Computed values

MoKCs<sub>2</sub>Cl<sub>6</sub> (Fm-3m, #225) | MACE-MPA-0 (machine-learned potential) | cell volume (Z = 4): 1343 Å³ | volume per atom: 33.57 Å³